First-principles data

r²SCAN+rVV10 predicts that NaSnSbTe₃ [P3m1, No. 156] has a Sn–Te nearest-neighbor distance of 3.05 Å, a Sb–Te nearest-neighbor distance of 3.09 Å and a Na–Te nearest-neighbor distance of 3.22 Å.
r²SCAN predicts that GaPO2S2 [C2] has an E above hull of 77 meV per atom, a cohesive energy of 4.32 eV per atom and a mass per unit volume of 2.88 g/cm³.
r²SCAN gives Sc₅Zr [Amm2, No. 38] a resistivity–mean free path product along the worst axis of 47.7 ×10⁻¹⁶ Ω m² and a spin polarization P of the electric current of 0.0 %.
r²SCAN+U gives Li₂FeIn(P₂O₇)₂ [P1, No. 1] a splitting between the top valence band and the next same-spin band of 0.08 eV.
HSE06 predicts that the Ga 2p3/2 level in ordered Ga₀.₂₅Al₀.₇₅N [Cm, No. 8] has an EB measured from E_VBM of 1112.00 eV.
r²SCAN gives Y6In2N [Fm-3m] an ε2 at 3 eV excluding the intraband (Drude) term of 7.0 and an ε2 at 5 eV excluding the intraband (Drude) term of 11.
LAK predicts that a neutral scandium-on-antimony antisite defect in ScPd₅Sb [P4/mmm, No. 123] (28-atom supercell, elemental reference states) (remark: doubtful: it includes the strain energy of another functional's geometry) has an E_f of -0.15 eV.
r²SCAN predicts that BaLa₂Pd₉ [R3̄m, No. 166] (remark: metallic, and in good metals electrons carry most of the heat) has a Pugh's ratio B/G of 3.70, a longitudinal wave speed cL of 3.99 km s⁻¹, a transverse sound velocity of 1.78 km s⁻¹, a Debye velocity of 2.01 km s⁻¹, a Debye temperature (ΘD) of 222 K and a κL,min of 0.58 W m-1 K-1.